According to MS-PBEl, MgP2 in Pna2_1 has a mean atomic volume of 23.5 A^3/atom.
According to SevenNet-l3i5 (machine-learned potential), SnSiGe2 in R3m has a mean atomic volume of 25.3 A^3/atom.
According to PBEsol, Na2TiCrSe4 in P2/m has a mean atomic volume of 20.5 A^3/atom.
According to r2SCAN+rVV10, BaV2O6 in Pbam has a mean atomic volume of 12.8 A^3/atom.
According to HSE06, Rb2SrPb2Se4 in C2/m has a mean atomic volume of 35.5 A^3/atom.
At the SevenNet-l3i5 (machine-learned potential) level, Ir2Si in Pnma shows a mean atomic volume of 13.8 A^3/atom.
According to r2SCAN, La2AuC2 in C2/c has a mean atomic volume of 21.9 A^3/atom.
At the r2SCANh level, RbCuZrS3 in Cmcm shows a mean atomic volume of 22.7 A^3/atom.
According to PET-OMat-S (machine-learned potential), CsRbSe in P4_2/mmc has a mean atomic volume of 48.3 A^3/atom.
According to LAK, LiCa2NS in P4/mmm has a mean atomic volume of 17.8 A^3/atom.
According to WC, MgSc2SnN4 in Pmm2 has a mean atomic volume of 13.4 A^3/atom.
At the HISS+SOC level, Be2Pb2P3Sb in C2 shows a mean atomic volume of 22.1 A^3/atom.